Simulation summary

Crystal & Space group & Functional & Remark & Result \\
\hline
AgPbSm & P6$_3$mc & r²SCAN & - & cell volume V (Z = 2) 160.6 Å³; volume per atom 26.77 Å³ \\
B$_2$CCeNi$_2$ & I4/mmm & r²SCAN & - & conventional cell volume 133.3 Å³; number of formula units Z 2; volume per atom 11.11 Å³ \\
CsNa2TaSe3O & Cm & r²SCAN & - & unit cell volume 463.5 Å³; number of formula units Z 2 \\
InZrS2 & R-3m & r²SCAN & - & volume of the conventional unit cell (hexagonal axes, Z = 3) 298.1 Å³ \\
MoSi$_4$TaTi$_2$ & Pmm2 & PET-OMAD-S (machine-learned potential) & - & conventional cell volume (8 atoms) 117.3 Å³; volume per atom 14.66 Å³ \\
Ge$_2$NiRuSm & I$\bar{4}$m2 & PBEsol+U & doubtful: the cell isn't fully relaxed & unit cell volume 176.5 Å³; number of formula units Z 2 \\
CsCeCdSe3 & Cmcm & GGA-PBE & - & unit cell volume (24 atoms) 836.9 Å³ \\
AuPd4 & Immm & r²SCAN & - & unit cell volume 154.3 Å³; number of formula units Z 2; volume per atom 15.43 Å³ \\
Ga$_3$NbNi$_{12}$ & P4/mmm & GGA-PBE & - & cell volume V 186.6 Å³; number of formula units Z 1 \\
antifluorite Li$_2$Te & Fm$\bar{3}$m & PET-OMAD-S (machine-learned potential) & - & volume of the conventional unit cell 268.0 Å³; number of formula units Z 4 \\
MgTe & F-43m & SevenNet-0 (machine-learned potential) & - & volume of the conventional unit cell 276.0 Å³; number of formula units Z 4 \\
Ru$_3$Zn & Pmmm & vdW-DF-cx & - & volume of the conventional unit cell (4 atoms) 53.91 Å³ \\
In2Al5GaSe4S4 & Cm & HSE06+D3 & - & unit cell volume (32 atoms) 788.9 Å³; volume per atom 24.65 Å³ \\
Ir$_2$RhTe$_6$ & C2/m & optB86b-vdW & - & unit cell volume (Z = 2) 435.1 Å³ \\
NiAs-type CrTe & P6$_3$/mmc & SevenNet-l3i5 (machine-learned potential) & - & unit-cell volume (4 atoms) 93.21 Å³ \\
Br$_6$TiZn & Fm$\bar{3}$m & PET-MAD-S 1.6 (machine-learned potential) & - & unit cell volume 1062 Å³; number of atoms in the cell 32 \\
Ga$_3$PtY & I$\bar{4}$m2 & GGA-PBE & - & unit cell volume 186.0 Å³; number of formula units Z 2 \\
CaLaPdZn$_2$ & C2 & r²SCAN & - & cell volume 224.6 Å³; number of atoms in the cell 10 \\
FeO$_6$RuTi & P2$_1$ & r2SCAN+U & - & volume of the conventional unit cell (Z = 2) 190.1 Å³ \\
InAl2N3 & P3m1 & GGA-PBE & - & unit cell volume (Z = 1) 74.14 Å³ \\
PtTiZn$_2$ & F$\bar{4}$3m & r²SCAN & - & volume of the conventional unit cell 232.6 Å³; number of atoms in the cell 16 \\
RuSi$_4$TiV$_{10}$ & I$\bar{4}$2m & r²SCAN & - & unit cell volume 414.1 Å³; number of formula units Z 2; volume per atom 12.94 Å³ \\
hexagonal LiSbZn & P6$_3$mc & PET-OMAD-S (machine-learned potential) & - & cell volume (6 atoms) 118.5 Å³; volume per atom 19.75 Å³ \\
Bi$_4$SeTe & P$\bar{3}$m1 & SevenNet-0 (machine-learned potential) & - & volume of the unit cell 415.6 Å³; number of formula units Z 2 \\